Calculated properties

| crystal | symmetry | method | result |
|---|---|---|---|
| InGa2As2Sb | Imm2 | PBEsol | volume of the unit cell (Z = 2) 316.9 Å³; volume per atom 26.41 Å³ |
| Ba3SnO5 | I4/mcm, #140 | MACE-MPA-0+D3(BJ) (machine-learned potential) | unit cell volume 674.7 Å³; number of atoms in the cell 36 |
| W4Mo3 | I4/mmm, #139 | r²SCAN | unit cell volume (14 atoms) 221.3 Å³ |
| Ag2ZnGeTe2Se2 | P1 | PET-MAD-S 1.6 (machine-learned potential) | cell volume V (8 atoms) 220.8 Å³ |
| Rb2Be2PtSe4 | C2/m, #12 | r2SCAN+rVV10 | unit cell volume 426.2 Å³; number of formula units Z 2 |
| TiNiSi | F-43m, #216 | PET-MAD-S 1.6 (machine-learned potential) | volume of the conventional unit cell 169.4 Å³; number of atoms in the cell 12; volume per atom 14.12 Å³ |
| NbTaN2 | P-3m1 | PBEsol | unit cell volume 42.49 Å³; number of formula units Z 1 |
| SnH4 | C2/c, #15 | rev-vdW-DF2 | unit cell volume 307.5 Å³; number of formula units Z 4; volume per atom 15.37 Å³ |
| Al3PAsSb | P3m1, #156 | PET-MAD-S 1.6 (machine-learned potential) | cell volume (6 atoms) 145.0 Å³; volume per atom 24.17 Å³ |
| Ti2In | I4/mmm, #139 | r²SCAN | cell volume 111.4 Å³; number of atoms in the cell 6; volume per atom 18.56 Å³ |
| Hf2TiSe6 | P-3m1 | rVV10 | unit cell volume (Z = 1) 222.3 Å³ |
| BiSnSbO6 | P312, #149 | r²SCAN | conventional cell volume (9 atoms) 123.4 Å³; volume per atom 13.71 Å³ |
| Ca2MnWO6 | P2_1/c, #14 | r2SCAN+rVV10 | conventional cell volume (20 atoms) 236.0 Å³ |
| Tl3AlF6 | I4/m, #87 | PBE | conventional cell volume 366.0 Å³; number of atoms in the cell 20; volume per atom 18.30 Å³ |
| InSnSb | F-43m | r²SCAN | unit cell volume (12 atoms) 387.3 Å³; volume per atom 32.27 Å³ |
| ordered Ge0.9Si0.1 | I-4m2, #119 | GFN1-xTB (tight binding) | cell volume (20 atoms) 482.8 Å³ |